First-principles data

Sn2S3Se (#6) was studied in rev-vdW-DF2 (remark: doubtful: it relaxed to a cell whose proportions differ from the given one's by over 8%), where its volume of the unit cell equals 143.2 Å³, its number of formula units Z equals 1 and its volume per atom equals 23.86 Å³.
TaFePd4 (#65) was studied in PBEsol, where its volume of the unit cell (Z = 2) equals 172.5 Å³ and its volume per atom equals 14.37 Å³.
Within PBE, Ti2Ga (#194) is found to have a volume of the unit cell (Z = 2) of 97.20 Å³ and a volume per atom of 16.20 Å³.
Within PBE, ordered PbZr0.5Ti0.5O3 (#123) is found to have a volume of the unit cell (10 atoms) of 135.7 Å³ and a volume per atom of 13.57 Å³.
Within LDA, α-NaFeO2-type SrHfN2 is found to have a volume of the unit cell (hexagonal axes, 12 atoms) of 164.0 Å³.
Within r²SCAN, La2GaAlSi4 (#38) is found to have a volume of the unit cell of 326.9 Å³, a number of formula units Z of 2 and a volume per atom of 20.43 Å³.
Within PET-MAD-S 1.6 (machine-learned potential), La2RhCuC (#123) is found to have a volume of the unit cell of 108.3 Å³, a number of formula units Z of 1 and a volume per atom of 21.65 Å³.
Within TPSS, hexagonal close-packed Al is found to have a volume of the unit cell (2 atoms) of 32.49 Å³.
calcite-type AlBO3 (#167) was studied in HSE06, where its volume of the unit cell (hexagonal axes) equals 236.7 Å³ and its number of atoms in the cell equals 30.
Within r²SCAN+U, ZnMn4O5 (#82) is found to have a volume of the unit cell of 259.2 Å³, a number of atoms in the cell of 20 and a volume per atom of 12.96 Å³.
Mg4ZnS4Te (#82) was studied in mBEEF, where its volume of the unit cell equals 477.0 Å³, its number of formula units Z equals 2 and its volume per atom equals 23.85 Å³.
hexagonal Mn3Ge (P63/mmc) was studied in r²SCAN, where its volume of the unit cell equals 109.3 Å³ and its number of atoms in the cell equals 8.